Ti5Mn4Cu in P4/mmm | PBEsol+DMFT at 600 K with a fixed double counting | percentage of magnetic-ion-derived states at the poorer edge of the DMFT gap E_g, reported as 0 if E_g is zero or set by a wide band 0.00 % | mean persistent Mn moment (DMFT) 0.50 μB
LaO12Ti6 in C2/m, double counting: fixed, bands: pbesol, kelvin: 600 | PBEsol+DMFT at 600 K with a fixed double counting | percentage of magnetic-ion-derived states at the poorer edge of the DMFT gap E_g, reported as 0 if E_g is zero or set by a wide band 0.00 %
Ga2La3O24Sr5V6 in Cm, double counting: fixed, bands: r2scan, kelvin: 600 | r²SCAN+DMFT at 600 K with a fixed double counting | percentage of magnetic-ion-derived states at the poorer edge of the DMFT gap E_g, reported as 0 if E_g is zero or set by a wide band 0.00 %
AlCrInMnTi4 in P4/mmm | PBEsol+DMFT at 600 K with a fixed double counting | percentage of magnetic-ion-derived states at the poorer edge of the DMFT gap E_g, reported as 0 if E_g is zero or set by a wide band 0.00 %
CoPd2Se2 in Ibam, double counting: fixed, bands: r2scan, kelvin: 600 | r²SCAN+DMFT at 600 K with a fixed double counting | percentage of magnetic-ion-derived states at the poorer edge of the DMFT gap E_g, reported as 0 if E_g is zero or set by a wide band 0.00 %
Mg7NiMn6O14 in R-3, double counting: following, bands: pbesol, kelvin: 600 | PBEsol+DMFT at 600 K | percentage of magnetic-ion-derived states at the poorer edge of the DMFT gap E_g, reported as 0 if E_g is zero or set by a wide band 0.00 %
FeHf5Pd14 in P4/m, double counting: fixed, bands: pbesol, kelvin: 600 | PBEsol+DMFT at 600 K with a fixed double counting | percentage of magnetic-ion-derived states at the poorer edge of the DMFT gap E_g, reported as 0 if E_g is zero or set by a wide band 0.00 %
Ba2O4Ta in I4/mmm | PBEsol+DMFT at 600 K | percentage of magnetic-ion-derived states at the poorer edge of the DMFT gap E_g, reported as 0 if E_g is zero or set by a wide band 0.00 %